Simulation summary

At the r²SCAN+D3 level, weissbergite (TlSbS2) (P-1) shows an E_f of -0.42 eV/atom.
At the r²SCAN + SOC level, CsRbGeO3 (C2/m) shows a spin splitting ΔE_VB of 0.00 meV, a spin-splitting parameter α of the valence band of 0.00 eV Å, a conduction-band spin splitting Δ_c of 0.00 meV and a k-linear conduction-band spin-splitting coefficient of 0.00 eV Å.
At the r2SCAN level, AgZrSi2O7 (C2) shows a principal component of the electric field gradient at the silver site of -12.4 ×10²¹ V/m², a (V_xx − V_yy)/V_zz at the Ag site of 0.18, a principal component of the electric field gradient at the zirconium site of 8.74 ×10²¹ V/m², a (V_xx − V_yy)/V_zz at the Zr site of 0.21, an absolute value of eQV_zz/h at the zirconium nucleus of 37.2 MHz and a frequency of the uppermost Zr NQR line of 11.1 MHz.
According to r²SCAN+U, Co2FeO4 (Imma) has a m*_h,b of 1.2 m_0, a hole mass along the a-axis of 1.4 m_0 and a hole eff. mass (c direction) of 8.1 m_0.
According to r²SCAN+rVV10, glassy Al–Hf–O–N (21.3 at.% Al, 18.1 at.% Hf, 45.4 at.% O and 15.1 at.% N) (remark: a learned potential made the glass) has a gravimetric density of 6.688 g/cm3, an elastic modulus of 161 GPa, a mean coordination of the cations of 5.15, a mean nearest-neighbour bond distance of 1.985 Å and a formation energy per atom of -2.92 eV/atom.
According to HSEsol, KLaTe2 (R-3m) has an E_f of -1.69 eV/atom.
At the r2SCAN level, zinc tetraphosphide (ZnP4) (P21/c) shows a stiffness matrix element C46 of -6.1 GPa.
According to HSE06, a silicon monovacancy in MgGa2SiAs4 (I-42m) has a (2+/0) transition level above the valence band of 0.69 eV, a (2+/0) transition level below the conduction band of 0.86 eV, a (0/1−) acceptor level above the valence band of 1.24 eV, a (0/1−) acceptor level below the conduction band of 0.32 eV, a (1−/2−) double acceptor level above the valence band of 1.33 eV and a (1−/2−) double acceptor level below the conduction band of 0.22 eV.
According to r²SCAN+rVV10 with HSE06 band edges, Pm-3m MgPd(110) on R3c BiAlO3(11-20) (remark: this method failed a lab check: a barrier's change between two metals on one substrate) has an n-type Schottky barrier height of 0.688 eV and a p-type Schottky barrier height of 2.99 eV.
According to r²SCAN shifted to the HSE06 gap, BaSi2O4(OH)2·2H2O (P21/c) has a RI (long-wavelength limit) of 1.58, an ion-clamped dielectric constant of 2.49, a real refractive index (589 nm) of 1.59, a long-wavelength birefringence of 0.024, a birefringence Δn at 589 nm of 0.024 and an Abbe number V_d of 78. Experimentally, it has a refractive index of 1.587 (krauskopfite, at 589 nm, single value).
At the r²SCAN+rVV10 level, Ce2PuI6 (C2/m) shows a computed SOC-corrected band gap of 0.06 eV.
According to LDA, fcc argon (Fm-3m) has a conduction-band effective mass of 0.50 m_0. Measurements on it find an electron mass of 0.5 m_e (solid, from Wannier series of Xe impurity, impurity exciton spectra).
At the r2SCAN level, Cu12ZnAl3 (P4/mmm) shows a density of states at the Fermi level of 0.30 per eV per atom.
At the r²SCAN+rVV10 level, magnesium fluoroborate (Mg(BF4)2) (C2/m) shows an effective mass of holes at 2° to the bc-plane normal of 10 m_0, a m*_h,b of 14 m_0 and a m* of holes at 2° from the c-axis of 29 m_0.
According to PBEsol+SOC, V6Mn4CoPd (I4/mmm) has a computed band gap E_g of 0.00 eV.
According to r2SCAN, Ni14CuAl (Amm2) has a density of states at the Fermi level of 1.06 per eV per atom.